ZrRhAl5 (P4/mmm, No. 123), -2.4% isotropic strain within the (100) plane by HSEsol → calculated E_gap 0.00 eV